Calculated properties

- Pu₂Pt₃ intermetallic (space group #64): r2SCAN volume of the unit cell (20 atoms) 423.6 Å³, volume per atom 21.18 Å³
- Sn₃SiGe₄ (space group #215): PET-OMat-S (machine-learned potential) unit cell volume (8 atoms) 222.5 Å³